Sc2GaAlN4 (No. 123) by HSE12 → unit cell volume 81.46 Å³, number of formula units Z 1
calcium metasilicate (CaSiO3) (No. 19) by r²SCAN → cell volume V 269.6 Å³, number of atoms in the cell 20
MnScTiO5 (No. 55) by r²SCAN+U → unit-cell volume (32 atoms) 347.5 Å³, volume per atom 10.86 Å³
K2HBr (No. 123) by PET-OMAD-S (machine-learned potential) → unit-cell volume (4 atoms) 124.6 Å³, volume per atom 31.14 Å³
Ge2InSbTe5 (No. 156) by rev-vdW-DF2 → unit cell volume (Z = 1) 268.5 Å³
nitrogen trifluoride (NF3) (No. 203) by r²SCAN+rVV10 → unit cell volume 2070 Å³, number of atoms in the cell 128, volume per atom 16.17 Å³
witherite (barium carbonate) by B3LYP → cell volume V 319.2 Å³, number of formula units Z 4
Na2AlGaSe4 (No. 121) by r²SCAN-L → cell volume V (16 atoms) 366.8 Å³
PtHg4 (No. 229) by SevenNet-0 (machine-learned potential) → unit cell volume 263.4 Å³, number of atoms in the cell 10
ordered InSe0.5S0.5 (No. 160) by MACE-MPA-0+D3(BJ) (machine-learned potential) → cell volume V (hexagonal axes) 344.7 Å³, number of atoms in the cell 12
AlIrS3 (No. 161) by r²SCAN+rVV10 → cell volume V (hexagonal axes, 30 atoms) 499.8 Å³
YPdGa2 (No. 166) by GGA-PBEsol → unit cell volume (hexagonal axes) 225.1 Å³, number of formula units Z 3